Calculated properties

When O vacancy in Al4TiO8 (C2/m) (site 4i at 0.36 0 0.54) is calculated with r2SCAN with HSE06 band edges (remark: further charges may be stable), the number of unpaired electrons in the +2 charge state is 0.00 and the number of unpaired electrons in the +1 charge state is 1.
We ran hybrid DFT (HSE06) on ScIrCoIn (F-43m) and found that its lowest zone-centre optic mode frequency (negative when imaginary) is 169.1 cm-1.
We ran DFT (r2SCAN) on the (100) facet of cubic WV4Ta (F-43m, #216) (Ta-terminated, with 2 V beneath) and found that its WF is 4.05 eV.
When LaLu2Ni4Zn2 (C2/m) is calculated with MACE-MPA-0 (machine-learned potential), the Hill-averaged shear modulus GH is 30.71 GPa, the Young's modulus E in the Hill approximation is 82.17 GPa, the Poisson's ratio (Hill) is 0.338, the longitudinal sound velocity vl (polycrystalline) is 3.773 km/s, the S-wave velocity of the polycrystalline material is 1.867 km/s and the Debye temperature from elastic wave velocities is 238.5 K.
When a Nd dopant on a Sn site in alpha-SnS (Pnma, #62) (Δμ at the growth limit of lowest defect ΔHf) is calculated with r2SCAN+rVV10 with HSE06 band edges (remark: further charges may be stable), the defect formation energy at mid-gap is 0.84 eV.
When monoclinic CrNaF4 (P21/c, #14) (temperature: 300 K) is calculated with r2SCAN+U, the median group velocity of heat-carrying phonons along the direction of lowest thermal conductivity is 1.5 km/s and the median relaxation time τ of the heat carriers in the most thermally resistive direction is 4.5 ps.
When amorphous In73Zn27 oxide is calculated with r2SCAN+rVV10 (remark: a learned potential made the glass; this method failed its lab check; its conductivities tend to be low), the κAF at 100 K is 0.456 W/(m·K), the κAF at 150 K is 0.591 W/(m·K), the κAF at 200 K is 0.682 W/(m·K), the κAF at 250 K is 0.744 W/(m·K), the κAF at 400 K is 0.836 W/(m·K) and the κAF at 500 K is 0.863 W/(m·K).
We ran DFT (r2SCAN) on tetragonal ordered Ba0.75Ca0.25B6 (P4/mmm, #123) and found that its calculated band gap Eg is 0.00 eV.
We ran r2SCAN with HSE06 band edges on a hydrogen-site vacancy (VH) in tetragonal KBH4 (P42/nmc, #137) and found that its spectral width of the emission at room temperature (e⁻ capture, initial q = +1) is 0.63 eV.
When rhombohedral InZnMg3AsSe4 (R3m, #160) (start: r²SCAN, carriers: electrons) is calculated with G₀W₀@r2SCAN, with spin-orbit coupling where it matters, averaged at 300 K, over all directions, the mean G₀W₀ electron effective mass is 0.14 m₀.
We ran HSE06+SOC on conduction electrons in monoclinic CuC4ONH7Cl (C2/m, #12) and found that its Seebeck coefficient S at room temperature and doping concentration 1e+18 cm⁻³ is -662 μV K⁻¹, its Seebeck coefficient S at room temperature and doping concentration 1e+19 cm⁻³ is -464 μV K⁻¹, its Seebeck coefficient S at room temperature and doping concentration 1e+20 cm⁻³ is -270 μV K⁻¹ and its Seebeck coefficient S at room temperature and doping concentration 1e+21 cm⁻³ is -102 μV K⁻¹.
We ran HSE12 on hexagonal Ti2S (P63/mmc, #194) (using the Hf2S cell parameters) and found that its lowest zone-centre optic mode frequency (negative when imaginary) is 109.7 cm-1.
When Li4Co3Ti3Sn2O16 (Cm) is calculated with r2SCAN+U, the energy above the convex hull is 61 meV/atom, the ρ_calc is 4.92 g/cm³ and the formation energy with SOC is -2.273 eV atom⁻¹.
When Sr2SmCu2TaO8 (P4/mmm) is calculated with r2SCAN+U, the largest local spin moment inside an atomic sphere, neglecting 4f moments is 0.61 μ_B.
When rhombohedral Al2B (R-3m, #166) is calculated with r2SCAN+D3(BJ), the ρλ along the c-axis is 7.356 10⁻¹⁶ Ω m².
We ran hybrid DFT (HSE06) on monoclinic Cu2Ba2O3 (C2/m, #12) and found that its calculated band gap Eg is 3.50 eV.